Computed values

Formula & Space group & System & Theory & Remark & Formation energy from the elements [eV/atom] \\
\hline
PdCrF6 & P-1 & - & r2SCAN+U & - & -2.23 \\
monoclinic La$_{4}$B$_{2}$N$_{5}$ & C2/m & - & r2SCAN meta-GGA & - & -1.53 \\
monoclinic Zr$_{2}$NiP & P2$_{1}$/m & - & r2SCAN meta-GGA & - & -1.08 \\
PbSn3TeSe3 & Amm2 & - & PET-MAD-S 1.6 (machine-learned potential) & - & -0.44 \\
triclinic C$_{20}$H$_{19}$ClN$_{2}$O & P1 & - & r2SCAN+rVV10 & - & -0.12 \\
rhombohedral NiZn$_{5}$ & R32 & - & SevenNet-l3i5 (machine-learned potential) & - & -0.13 \\
RuRh7As4 & P-43m & - & r2SCAN meta-GGA & - & -0.46 \\
hexagonal Y$_{3}$Ni$_{2}$PdAl$_{3}$ & P$\bar{6}$2m & - & r2SCAN meta-GGA & - & -0.67 \\
orthorhombic Ca$_{3}$Pt$_{2}$Si$_{2}$ & Pbcm & - & r2SCAN meta-GGA & - & -0.99 \\
Ba2Eu2ZnPtO8 & Pnma & - & r2SCAN meta-GGA & - & -2.42 \\
trigonal NaBaCrCl$_{6}$ & P312 & - & r2SCAN+U+rVV10 & - & -2.02 \\
orthorhombic Ca$_{2}$CoCuO$_{4}$ & Immm & Immm chemical order, 100% hetero-pairs & HSE06 hybrid DFT & doubtful: it includes the strain energy of another functional's geometry & -1.87 \\
CaNp4O12 & C2/m & - & r2SCAN+U & - & -3.06 \\
PtAl2Br8 & C2/m & - & r2SCAN+rVV10 & - & -0.95 \\
hexagonal TiPdAl & P6$_{3}$/mmc & - & LAK & - & -0.59 \\
tetragonal Ba$_{2}$Ta$_{7}$O$_{9}$S & I4mm & - & r2SCAN meta-GGA & - & -2.46 \\